First-principles data

1. Ba1 Bi1 Pt1 [P-6m2], neutral Pt antisite on the Bi site, 24-atom supercell, referenced to the pure elements: PET-MAD-S 1.6 (machine-learned potential) formation enthalpy 0.7 eV
2. Ge3 Y2 Zn1 [P-6m2]: HSE06 DOS within ~0.2 eV of E_F 0.231 states/eV per atom
3. niobium indium carbide MAX phase: r2SCAN one-dimensional rms displacement of Nb atoms at 0 K 0.032 Å, one-dimensional rms displacement of In atoms at 0 K 0.037 Å, one-dimensional rms displacement of C atoms at 0 K 0.052 Å
4. Ba4 Nb3 O12 Sc1 [Im-3m]: r2SCAN mean net atomic charge of Ba from Bader analysis 1.57 e, mean net atomic charge of Sc from Bader analysis 2.05 e, mean net atomic charge of Nb from Bader analysis 2.61 e, mean net atomic charge of O from Bader analysis -1.35 e
5. film of A15 Nb3Te (111) on tetragonal PbTiO3 (100): r2SCAN+rVV10 (remark: this method failed a lab check: work of separation) separation work 2.53 J m-2
6. aragonite-type LaBO3 (011) with a trigonal Sb2Te (0001) overlayer: r2SCAN+rVV10 with HSE06 band edges (remark: this method failed a lab check: a barrier's change between two metals on one substrate) electron Schottky barrier 4.81 eV, hole Schottky barrier 1.93 eV
7. Ga1 Rh2 Ti1 [I4/mmm]: r2SCAN modulus of elasticity in shear 98.0 GPa, Young modulus 256 GPa, negative ratio of transverse to axial strain 0.30, density ρ 9.57 g/cm³, bulk modulus under hydrostatic loading 218 GPa, universal anisotropic index 0.42
8. Li4FeTaO6 [C2]: r2SCAN+U occupation n_3d per Fe atom 5.7, band center ε_3d − E_VBM of occupied Fe states -5.57 eV, occupation n_5d per Ta atom 2.4, band center ε_5d − E_VBM of occupied Ta states -4.11 eV, occupation n_2p per O atom 5.1, band center ε_2p − E_VBM of occupied O states -2.52 eV
9. Cs3AlF6 (caesium hexafluoroaluminate) [R-3]: r2SCAN mean Bader atomic volume of cesium 34.2 Å3, mean Bader atomic volume of aluminum 3.0 Å3, mean Bader atomic volume of fluorine 15.5 Å3
10. Cs3 Sc2 Te6 Zr1 [C2/m]: r2SCAN+rVV10 volume 35 A^3/atom
11. Cu1 F6 Ru1 [P-1], T = 600 K: r2SCAN median phonon MFP for thermal transport 7.7 nm, median group velocity v_g of the heat carriers 2.7 km/s, median relaxation time of heat-carrying phonons 2.7 ps
12. Ag1 I4 Li3 [I-42m]: HSE06+BSE 589 nm refractive index with excitonic contributions included 2.098
13. Al1 C2 Hf4 [Cmcm]: r2SCAN DOS at the Fermi level 0.39 per eV per atom
14. Nb1 Pd6 Te1 [P4/mmm]: r2SCAN Nb–Pd nearest-neighbor distance 2.73 Å, minimum Pd–Pd interatomic distance 2.73 Å, Pd–Te nearest-neighbor distance 2.81 Å
15. MoS2 [Pa-3], at 2 GPa: HSEsol maximum local spin moment 2.181 μB
16. Ce1 Li2 N2 [P-3m1], T = 300 K: r2SCAN phonon thermal conductivity along the a axis 8.5 W/(m·K), κ_lat (b axis) 8.5 W/(m·K), c-axis lattice thermal conductivity 5.7 W/(m·K)